Computed values

When LiSiON [P4_2/m] is calculated with r²SCAN, the volume of the unit cell (Z = 4) is 162.9 Å³ and the volume per atom is 10.18 Å³.
When RuFeCTe [Pmn2_1] is calculated with GGA-PBEsol, the cell volume V is 117.4 Å³ and the number of atoms in the cell is 8.
We ran GGA-PBEsol on Ti4Cu3Hg [I4/mmm] and found that its unit cell volume (Z = 2) is 235.8 Å³.
We ran r²SCAN on SrAgP [P-6m2] and found that its unit-cell volume is 70.85 Å³, its number of formula units Z is 1 and its volume per atom is 23.62 Å³.
We ran r²SCAN on ZnZr6N4 [Cmcm] and found that its cell volume (44 atoms) is 628.3 Å³.
We ran GGA-PBEsol on RbN2 [I4/mmm] and found that its unit-cell volume is 125.3 Å³, its number of atoms in the cell is 6 and its volume per atom is 20.89 Å³.
We ran PET-MAD-S 1.6 (machine-learned potential) on Ga3N2As [P3m1] and found that its unit cell volume is 87.73 Å³ and its number of formula units Z is 1.
We ran HSE06+D3 on TaS2Cl2 [C2/m] and found that its volume of the conventional unit cell (Z = 4) is 410.4 Å³.
We ran GGA-PBEsol on TaNbN2 [Imm2] and found that its volume of the conventional unit cell (8 atoms) is 85.24 Å³.
We ran HSE on Ta2W3 [R-3m] and found that its cell volume (hexagonal axes) is 247.6 Å³ and its number of atoms in the cell is 15.
When Mn3ZnCr8O16 [C222] is calculated with PBE+U, the volume of the conventional unit cell (56 atoms) is 627.8 Å³ and the volume per atom is 11.21 Å³.
We ran GGA-PBEsol on AlCu [P-6m2] and found that its unit cell volume is 26.45 Å³ and its number of atoms in the cell is 2.
When SnGe2Si5 [Amm2] is calculated with GFN1-xTB (tight binding), the unit-cell volume is 376.4 Å³ and the number of formula units Z is 2.
When Mg3Zn2S3Se2 [R3m] is calculated with r²SCAN, the unit cell volume (hexagonal axes) is 682.6 Å³, the number of atoms in the cell is 30 and the volume per atom is 22.75 Å³.
We ran MACE-MPA-0 (machine-learned potential) on PdAgC2 [P63/mmc] (remark: doubtful: it relaxed to a cell whose proportions differ from the given one's by over 8%) and found that its volume of the conventional unit cell is 109.5 Å³, its number of formula units Z is 2 and its volume per atom is 13.68 Å³.
When MgGa2Ge2 [I4/mmm] is calculated with r2SCAN+SOC, the unit cell volume is 202.5 Å³, the number of atoms in the cell is 10 and the volume per atom is 20.25 Å³.